Calculated properties

MnSn2 (manganese distannide) in #139 by PBEsol+DMFT (remark: not the ground state) => long-time d-shell moment in the paramagnet (maximum over sites) 3.243 μ_B, maximum instantaneous local moment of a d shell 3.435 μ_B
CuAg5F8 in #82 by r2SCAN meta-GGA => B/G 4.85, longitudinal speed of sound 3.49 km s⁻¹, transverse acoustic velocity 1.41 km s⁻¹, average elastic wave velocity vm 1.59 km s⁻¹, Debye temperature (ΘD) 201 K, minimum lattice thermal conductivity 0.63 W/(m·K)
Zr5Ti7O24 in Pc, Eu on Zr's site, site 2a at 0.78 0.25 0.72, in the growth that favours it most by r2SCAN with HSE06 band edges (remark: further charges may be stable) => defect formation energy of the +2 charge state for EF at the valence band edge 0.07 eV, defect formation energy of the +1 charge state for EF at the valence band edge 0.89 eV, defect formation energy of the 0 charge state for EF at the valence band edge 1.72 eV, defect formation energy of the -1 charge state for EF at the valence band edge 2.64 eV, defect formation energy of the -2 charge state for EF at the valence band edge 6.26 eV
MgCa2Sr3 in #65 by r2SCAN meta-GGA => elastic constant C11 28.5 GPa, elastic constant C12 5.2 GPa, elastic constant C13 14.4 GPa, elastic constant C22 26.5 GPa, elastic constant C23 15.0 GPa, elastic constant C33 16.8 GPa
Ti2NpLiO8 in #12 by r2SCAN meta-GGA => mean net atomic charge of Li from Bader analysis 0.91 e, mean net atomic charge of Np from Bader analysis 2.99 e, mean net atomic charge of Ti from Bader analysis 2.32 e, mean net atomic charge of O from Bader analysis -1.07 e
RhSi2O13P3 in #150 by HSE06 hybrid DFT => theoretical bandgap energy 4.4 eV
Sr3Ge2O7 in #139 by r2SCAN + spin-orbit coupling => valence-band spin-splitting energy 0.00 meV, valence-band linear Rashba/Dresselhaus spin-splitting coefficient 0.00 eV Å, spin splitting of the conduction band 0.00 meV, conduction band spin splitting parameter αc 0.00 eV Å
P63/mmc C(0001) on P4/nmm SnO(001) by r2SCAN+rVV10 => closest atomic contact across the interface 3.80 angstrom, interfacial dipole shift -0.0423 eV
SnIn2Se in #122 by DFT-LDA => enthalpy of formation -0.2 eV atom⁻¹
AgMg3La2 in #25 by r2SCAN meta-GGA => Vzz(Ag) 9.57 ×10²¹ V/m², EFG asymmetry parameter η at the Ag site 0.05
Fe3BiSrO7 in #4 by r2SCAN+U => shear modulus μ 28 GPa, E-modulus 75 GPa
Sn7CuZr10 in #162 by r2SCAN meta-GGA => nearest-neighbour Zr–Cu distance 2.75 angstrom, nearest-neighbour Zr–Sn distance 2.83 angstrom, nearest-neighbour Zr–Zr distance 2.96 angstrom
IrRh6Ti in #225 by r2SCAN meta-GGA => shear modulus μ 163 GPa, E-modulus 410 GPa, transverse contraction ratio 0.26, density 12.8 g/cm^3, incompressibility K 281 GPa, elastic anisotropy (universal index) 0.34
Cmmm Ta5B6(010) on Fm-3m CoSi2(111) by r2SCAN+rVV10 => closest atomic contact across the interface 2.02 angstrom
Al2Hf3 in #136 by r2SCAN meta-GGA => shear modulus μ 75.6 GPa, E-modulus 188 GPa, transverse contraction ratio 0.24, density 10 g/cm^3, incompressibility K 122 GPa, elastic anisotropy (universal index) 0.40 [measured: density = 9.941 g/cm³ (X-ray)]
ThNCl (thorium nitride chloride) in #129, n-type carriers by HSE06 + spin-orbit coupling => maximum PF/τ at 300 K 3.3 ×10¹⁰ W/(m K² s), maximum PF/τ at 600 K 9.2 ×10¹⁰ W/(m K² s), maximum PF/τ at 900 K 16 ×10¹⁰ W/(m K² s)
Al7Ti in #225, -1% biaxial strain in the (001) plane by PBEsol+DMFT => long-time d-shell moment in the paramagnet (maximum over sites) 0.271 μ_B, maximum instantaneous local moment of a d shell 1.703 μ_B, mass enhancement m*/m 1.101
Ni5CoSi3 in #62 by r2SCAN meta-GGA => shear modulus μ 84 GPa, E-modulus 223 GPa
InIrRuHf in #216 by r2SCAN meta-GGA => theoretical E_gap with SO coupling 0.00 eV
RhLa3NTe in #11 by r2SCAN+rVV10 => theoretical bandgap energy 0.0 eV
Ga4Hg11P4Cl16 in #12 by r2SCAN+rVV10 => Hg 5d orbital occupancy per atom 9.9, occupied Hg 5d band center relative to the valence band maximum -6.24 eV, Ga 4s orbital occupancy per atom 0.9, occupied Ga 4s band center relative to the valence band maximum -9.09 eV, Ga 4p orbital occupancy per atom 1.6, P 3p orbital occupancy per atom 4.2
ZrRhPtGa in I-4m2 by r2SCAN meta-GGA => Ga 4s orbital occupancy per atom 1.2, occupied Ga 4s band center relative to the Fermi level -7.56 eV, Ga 4p orbital occupancy per atom 2.4, occupied Ga 4p band center relative to the Fermi level -3.91 eV
MoCsCl6 in #160 by r2SCAN+U+rVV10 => magnetization 0.046 T
ordered BaIn0.5Ga3.5 in #115 by r2SCAN meta-GGA => nearest-neighbour Ga–Ga distance 2.59 angstrom, nearest-neighbour In–Ga distance 2.76 angstrom, nearest-neighbour Ba–Ga distance 3.51 angstrom